Compound & Space group & Case & Functional & Remark & Result \\
\hline
Sc2Al & P63/mmc & (10-10) facet, terminated by ScAl over 2 Sc & r2SCAN & - & vacuum work function 3.72 eV \\
Ba2MgSbAs & Cmc21 & electrons as charge carriers & HSE06 + spin-orbit coupling & - & thermoelectric power at 300 K and a carrier density of 1e+18 cm⁻³ -392 μV/K; thermoelectric power at 300 K and a carrier density of 1e+19 cm⁻³ -202 μV/K; thermoelectric power at 300 K and a carrier density of 1e+20 cm⁻³ -63 μV/K; thermoelectric power at 300 K and a carrier density of 1e+21 cm⁻³ -31 μV/K \\
TiAs2 & I4/mcm & - & r2SCAN & - & As quadrupolar coupling constant C_Q (absolute value) 99.2 MHz; maximum arsenic nuclear quadrupole resonance (NQR) frequency 50.8 MHz \\
rhombohedral GeTe (11-20) covered by Sm (0001) & - & - & r2SCAN+rVV10 & this method failed a lab check: work of separation & work per unit area to separate the interface into two free surfaces 3.67 J/m2 \\
LaAu4 & I4/mmm & - & r2SCAN & - & N(E_F) 0.30 per eV per atom \\
C12H16Cl2N4O5 & P-1 & - & r2SCAN+rVV10 & - & mean Bader charge on carbon atoms 0.56 e; mean Bader charge on hydrogen atoms 0.40 e; mean Bader charge on oxygen atoms -1.24 e; mean Bader charge on nitrogen atoms -1.33 e; mean Bader charge on chlorine atoms -0.76 e \\
CuAu3 (111) covered by Ag (111) & - & - & r2SCAN+rVV10 & - & work per unit area to separate the interface into two free surfaces 2.50 J/m2; shortest nearest-neighbour distance across the interface 2.84 Å; contact potential difference Φ(Ag) − Φ(CuAu3) -0.558 eV \\
SrAgZn & Pnma & - & r2SCAN & - & CIE 1976 lightness 86; CIELAB a* -2; CIELAB b* -1; C*_ab 3 \\
ScIn2AlN4 & I-4 & (100) facet, 9.6 Å thick & MS0 & - & conduction band minimum below the vacuum level 4.95 eV \\
Sr2VMoO6 & P4/mmm & - & r2SCAN & - & atomic volume 12.0 Å^3/atom \\
Na5H4F & C2/m & - & HSE06 & - & average electron effective mass 0.54 m₀ \\
MgFeAlO4 & P4122 & - & r2SCAN+U & - & m_h (∥ ab) 12 m₀; m_h* (∥ c) 3.5 m₀ \\